Crystal & Symmetry & Functional & Result \\
\hline
Pt2Ni5 & I4/mmm & MEAM (force field) & volume of the unit cell 172.1 Å³; number of formula units Z 2 \\
Ag1 Sc3 & #74 & DFT-r2SCAN & unit cell volume (Z = 4) 356.2 Å³ \\
BaSn3O7 & P-62c & DFT-HSE06 & volume of the conventional unit cell (22 atoms) 314.2 Å³ \\
Co2 Hf3 Ir2 Si5 & #25 & DFT-PBEsol & cell volume 191.8 Å³; number of atoms in the cell 12 \\
Fe3 Rb1 Te3 & #11 & DFT-r2SCAN & unit-cell volume (14 atoms) 373.1 Å³ \\
Al1 Co1 Ti2 & #139 & PET-OMat-S (machine-learned potential) & unit cell volume 231.8 Å³; number of atoms in the cell 16; volume per atom 14.49 Å³ \\
Al1 H1 Se2 & #29 & DFT-r2SCAN & volume of the unit cell 366.1 Å³; number of atoms in the cell 16; volume per atom 22.88 Å³ \\
TaFeOsGa & F-43m & DFT-r2SCAN & unit cell volume 222.9 Å³; number of formula units Z 4 \\